Computed values

formula  space group  theory  energy relative to the ordered Pna21 structure [meV atom⁻¹]
CdHgS2  Pmc21  HSE06 hybrid DFT  -0.059